Simulation summary

Ge2Ir (space group P6/mmm) by WC (remark: doubtful: it includes the strain energy of another functional's geometry) → energy relative to the Fm-3m structure 755.0 meV/atom